DFT results

Crystal	Space group	Functional	Remark	Result
W4C3	Cmmm	r2SCAN+SOC	-	cell volume 157.2 Å³; number of formula units Z 2
HfPt<sub>2</sub>Au	P4/mmm	r2SCAN meta-GGA	-	unit-cell volume 68.44 Å³; number of atoms in the cell 4; volume per atom 17.11 Å³
HfTaW<sub>2</sub>Si<sub>4</sub>	Pmmm	DFT (PBEsol)	-	unit cell volume 121.0 Å³; number of formula units Z 1
Pd<sub>3</sub>Zn	Pm-3m	r2SCAN meta-GGA	-	unit cell volume 58.04 Å³; number of atoms in the cell 4; volume per atom 14.51 Å³
CaCu<sub>2</sub>	Imma	MACE-MPA-0 (machine-learned potential)	-	volume of the conventional unit cell (12 atoms) 227.1 Å³
platinum silicide (PtSi)	Pm-3m	PET-OMAD-S (machine-learned potential)	-	cell volume (Z = 1) 28.44 Å³
CeCuSi<sub>2</sub>	Cmcm	r2SCAN meta-GGA	-	unit cell volume 288.3 Å³; number of formula units Z 4
Hf<sub>3</sub>W	Immm	r2SCAN meta-GGA	-	cell volume 163.7 Å³; number of atoms in the cell 8
Pt<sub>2</sub>SSe<sub>2</sub>Te	P2<sub>1</sub>	r2SCAN+rVV10	-	unit cell volume (12 atoms) 285.4 Å³
lithiophilite (lithium manganese phosphate)	-	HSE06 hybrid DFT	-	unit cell volume 302.1 Å³; number of formula units Z 4; volume per atom 10.79 Å³
TiCo2Al2	R3m	EAM (force field)	doubtful: it relaxed to a cell whose proportions differ from the given one's by over 8%	unit-cell volume (hexagonal axes, Z = 3) 218.8 Å³
C16 Zr<sub>2</sub>Ni	-	SevenNet-0 (machine-learned potential)	-	unit cell volume (12 atoms) 222.8 Å³
monoclinic W4TiNbCN5	Pm	MACE-MPA-0 (machine-learned potential)	-	volume of the unit cell 120.8 Å³; number of formula units Z 1
brookite (titanium dioxide)	-	CHGNet 0.3.0 (machine-learned potential)	-	volume of the unit cell (Z = 8) 265.1 Å³; volume per atom 11.05 Å³
PbGe	P6<sub>3</sub>mc	SevenNet-l3i5 (machine-learned potential)	-	cell volume (4 atoms) 133.4 Å³
zinc tungstate (ZnWO<sub>4</sub>)	P2/c	r2SCAN+rVV10	-	unit cell volume 130.1 Å³; number of formula units Z 2
BeHf<sub>4</sub>Zr<sub>2</sub>Cl<sub>12</sub>	P-1	r2SCAN+rVV10	-	conventional cell volume (Z = 1) 431.3 Å³
Na<sub>2</sub>BaU<sub>2</sub>S<sub>7</sub>	I4/mmm	r2SCAN+rVV10	-	cell volume V 626.6 Å³; number of atoms in the cell 24
Pd<sub>6</sub>In	R-3	GFN1-xTB (tight binding)	-	cell volume V (hexagonal axes) 338.3 Å³; number of atoms in the cell 21
boron monosulfide (BS)	P-3m1	HSE06+D3	-	unit cell volume 53.24 Å³; number of atoms in the cell 4; volume per atom 13.31 Å³
LiNiPt<sub>2</sub>O<sub>6</sub>	C2/m	r2SCAN+U	-	volume of the unit cell (20 atoms) 230.6 Å³; volume per atom 11.53 Å³
K<sub>2</sub>Be<sub>2</sub>F<sub>7</sub>	C2/m	r2SCAN meta-GGA	-	unit cell volume (22 atoms) 299.4 Å³
In3Ga3AlSb7	R3m	LAK	-	cell volume V (hexagonal axes, Z = 3) 1414 Å³; volume per atom 33.66 Å³
TlScO3	R3c	r2SCAN meta-GGA	-	unit-cell volume (hexagonal axes, 30 atoms) 385.8 Å³